DFT results

FeSi31 (I-43m, No. 217)
functional: r2SCAN meta-GGA
total magnetic moment per formula unit: 0.00 μB

Hg3ZnS4 (P-43m, No. 215)
functional: r2SCAN+rVV10
total magnetic moment per formula unit: 0.00 μB

RuGa2Sn (P4_2/mnm, No. 136)
functional: r2SCAN meta-GGA
total magnetic moment per formula unit: 0.00 μB

ReN2Cl3 (Cm, No. 8)
functional: r2SCAN+rVV10
total magnetic moment per formula unit: 0.00 μB